Simulation summary

With SevenNet-0 (machine-learned potential), we obtain for ruthenium metal (Ru) a cell volume V (2 atoms) of 27.90 Å³.

Calculations on δ-manganese orthogermanate with SevenNet-l3i5 (machine-learned potential) (remark: not the ground state) yield a cell volume V (14 atoms) of 151.5 Å³.